Computed values

HSE06 + spin-orbit coupling gives p-type transport in Ir₅Sb₅Ta₄ (space group I4̄) a Seebeck coefficient (1e+18 cm⁻³ doping, 600 K) of 693 μV K⁻¹, a Seebeck coefficient (1e+19 cm⁻³ doping, 600 K) of 495 μV K⁻¹, a Seebeck coefficient (1e+20 cm⁻³ doping, 600 K) of 298 μV K⁻¹ and a Seebeck coefficient (1e+21 cm⁻³ doping, 600 K) of 118 μV K⁻¹.
HSE06 + spin-orbit coupling predicts that p-type transport in PbFCl-type zirconium oxysulfide has a Seebeck coefficient (1e+18 cm⁻³ doping, 600 K) of 568 μV K⁻¹, a Seebeck coefficient (1e+19 cm⁻³ doping, 600 K) of 373 μV K⁻¹, a Seebeck coefficient (1e+20 cm⁻³ doping, 600 K) of 198 μV K⁻¹ and a Seebeck coefficient (1e+21 cm⁻³ doping, 600 K) of 68 μV K⁻¹.
HSE06 + spin-orbit coupling predicts that p-type transport in AgBiCaF₆ (space group P4₂nm) (remark: The holes are so heavy that they may hop rather than move in bands, which the calculation assumes) has a Seebeck coefficient (1e+18 cm⁻³ doping, 600 K) of 820 μV K⁻¹, a Seebeck coefficient (1e+19 cm⁻³ doping, 600 K) of 621 μV K⁻¹, a Seebeck coefficient (1e+20 cm⁻³ doping, 600 K) of 422 μV K⁻¹ and a Seebeck coefficient (1e+21 cm⁻³ doping, 600 K) of 220 μV K⁻¹.
HSE06 + spin-orbit coupling gives p-type transport in BaO₆SrZr₂ (space group Cmmm) a Seebeck coefficient (1e+18 cm⁻³ doping, 600 K) of 784 μV K⁻¹, a Seebeck coefficient (1e+19 cm⁻³ doping, 600 K) of 586 μV K⁻¹, a Seebeck coefficient (1e+20 cm⁻³ doping, 600 K) of 390 μV K⁻¹ and a Seebeck coefficient (1e+21 cm⁻³ doping, 600 K) of 208 μV K⁻¹.